Computed values

| Formula | Theory | Remark | Electron injection barrier [eV] | Hole injection barrier [eV] |
|---|---|---|---|---|
| trivanadium silicide/gallium arsenide (001) Schottky junction | r²SCAN with HSE06 band edges | this method failed a lab check: a barrier's change between two contacts on one III–V crystal; this method failed a lab check: a barrier's change between two nitrides or other such compounds on Si or Ge | 0.67 | 0.55 |